First-principles data

CsRhS2 (R-3m) / PET-OMat-S (machine-learned potential) / unit-cell volume (hexagonal axes) 273.5 Å³ / number of atoms in the cell 12
CsTiO$_{6}$I (#149) / r2SCAN+D3(BJ) / unit cell volume 155.6 Å³ / number of atoms in the cell 9